A (31-42) slab of Sr6YGaB6O18 in R-3 (outermost layer Sr (out of Sr3B3O4), subsurface O, half a layer of O, half a layer of O, Sr2B3O4 (out of Sr3B3O4) and 2 O, from the bulk band edges) was studied in HSE06 hybrid DFT, where its surface electron affinity equals 0.09 eV.

Within PBEsol+SOC, Co2ZrCa in P4/mmm (remark: doubtful) is found to have a density of states within about 0.2 eV of the Fermi level of 0.674 states/eV per atom.